DFT results

* ZrTiNi (P4/nmm): r²SCAN Re(ε) at 633 nm 3.6, imaginary permittivity ε″ at 633 nm 22
* TiFeNiIr (Pmmm): r²SCAN Re(ε) at 633 nm 19, imaginary permittivity ε″ at 633 nm 49
* Ir₂Y₃Ge₃ (Cmcm): r²SCAN Re(ε) at 633 nm 2.3, imaginary permittivity ε″ at 633 nm 14
* Sr2In (Pnma): r²SCAN Re(ε) at 633 nm -3.1, imaginary permittivity ε″ at 633 nm 16
* Ga₂Au₂Mg₂Y (R3̄m): r²SCAN Re(ε) at 633 nm -0.71, imaginary permittivity ε″ at 633 nm 8.1
* Zn₃LaCa₂ (Cmmm): r²SCAN Re(ε) at 633 nm -6.8, imaginary permittivity ε″ at 633 nm 15
* In₂ZnPt₂PdZr₃ (Amm2): r²SCAN Re(ε) at 633 nm 4.1, imaginary permittivity ε″ at 633 nm 29
* Sn₂Ag₂Sr (C2/m): r²SCAN Re(ε) at 633 nm 3.9, imaginary permittivity ε″ at 633 nm 11
* D022 Ni₃V: r²SCAN Re(ε) at 633 nm 12, imaginary permittivity ε″ at 633 nm 64
* Zn₂Au₄CuMg (R3̄m): r²SCAN Re(ε) at 633 nm -15, imaginary permittivity ε″ at 633 nm 8.7
* InCuCoHf (F4̄3m): r²SCAN Re(ε) at 633 nm 1.4, imaginary permittivity ε″ at 633 nm 15
* SnRh₂Ca₂ (Immm): r²SCAN Re(ε) at 633 nm 0.97, imaginary permittivity ε″ at 633 nm 12